{"compound": "penroseite (nickel diselenide)", "method": "r2SCAN+rVV10", "magnetic moment [μB/atom]": 0.00}
{"compound": "intermetallic Hf2PdCu", "space_group": "Fm-3m, cubic", "method": "GGA-PBE", "magnetic moment [μB/atom]": 0.00}
{"compound": "LuSeS2", "space_group": "Cmcm, orthorhombic", "method": "vdW-DF3-opt2", "magnetic moment [μB/atom]": 0.00}
{"compound": "CuAlTe2", "space_group": "P-4m2", "method": "HSE06+D3", "magnetic moment [μB/atom]": 0.00}